Calculated properties

compound & functional & remark & result \\
\hline
Pm-3n Nb3Te(100) on P-1 HfZrO4(001) [baddeleyite (001)] & r2SCAN+rVV10 & this method failed a lab check: work of separation & W$_{sep}$ 2.54 J/m² \\
α-V$_2$C (110)/cubic TiCoSb (110) interface & r2SCAN+rVV10 & this method failed a lab check: work of separation & W$_{sep}$ 3.92 J/m² \\
L21 Co$_2$FeAl (110)/tetragonal ZnF$_2$ (100) interface & r2SCAN+rVV10 & this method failed a lab check: work of separation & W$_{sep}$ 0.911 J/m² \\
Mo (110) coating on scheelite-type BaWO$_4$ (101) & r2SCAN+rVV10 & this method failed a lab check: a work of adhesion's change between two substrates & W$_{sep}$ 0.68 J/m²; adhesion energy W$_{ad}$ (capped at twice the metal's surface energy) 0.68 J/m²; wetting angle 143 degrees \\
cubic GaAs (110)/orthorhombic RuSb$_2$ (010) interface, lattice match 2 & r2SCAN+rVV10 & - & W$_{sep}$ 0.815 J/m²; minimum atom–atom distance between film and substrate 2.53 Å; dipole potential step across the interface 0.0758 eV \\
cubic PbS (100)/tetragonal BaHfN$_2$ (001) interface & r2SCAN+rVV10 & - & W$_{sep}$ 1.01 J/m²; minimum atom–atom distance between film and substrate 2.93 Å; dipole potential step across the interface 2.63 eV \\
fcc Cu (110)/rhombohedral NiBr$_2$ (0001) interface & r2SCAN+rVV10 & this method failed a lab check: work of separation & W$_{sep}$ 0.718 J/m² \\
orthorhombic LaYO$_3$ (001)/cubic HfPdSn (110) interface & r2SCAN+rVV10 & - & W$_{sep}$ 2.59 J/m²; minimum atom–atom distance between film and substrate 1.97 Å; dipole potential step across the interface -2.88 eV \\